Ag3Co3Sn2 (P4mm); revPBE (remark: another spin order may be lower); total magnetic moment: 4.03 μB per formula unit
MnCr2SiSe6 (R3); DFT-LDA (remark: another spin order may be lower); magnetic moment per formula unit: 10.88 μB
Ti2Cl3Br3 (R3); optB88-vdW (remark: another spin order may be lower); magnetic moment per formula unit: 2.0 μB
PtIn6Ga2O8 (Fm-3m); r2SCAN meta-GGA; net magnetic moment: 0.00 μB/formula unit